Computed values

| formula | space group | case | method | mean outward shift of the defect site's first shell of neighbours [Å] | largest shift of a host atom [Å] |
|---|---|---|---|---|---|
| lanthanum aluminum silicide LaAlSi | I41md, tetragonal | neutral lanthanum-site vacancy, 30 atoms/cell | PBE | -0.114 | 0.370 |
| Al2GaB3N3P3 | P31m, trigonal | neutral phosphorus-site vacancy, 36 atoms/cell | PBE+D3(BJ) | -0.106 | 0.108 |
| alpha-quartz SiO2 | P3121 | neutral O vacancy, 27-atom cell | PBE | -0.328 | 0.665 |
| gallium aluminum nitride GaAlN2 | P3m1, trigonal | neutral gallium-site vacancy, 36 atoms/cell | LDA | 0.165 | 0.195 |
| NbWAl6 | P4/mmm | neutral Al vacancy (next to 8 Al and 4 W), 32-atom cell | PBEsol | -0.025 | 0.070 |
| B19 TiPt | Pmma | neutral Ti vacancy, 32-atom cell | r2SCAN | -0.061 | 0.309 |
| Zn2STe | P3m1, trigonal | neutral zinc-site vacancy (next to 3 S and 1 Te), 36 atoms/cell | PBEsol | -0.011 | 0.315 |
| magnesium bismuth titanium oxide MgBi2TiO6 | R3, rhombohedral | neutral bismuth-site vacancy (site 1 of 2), 30 atoms/cell | LDA | 0.137 | 0.293 |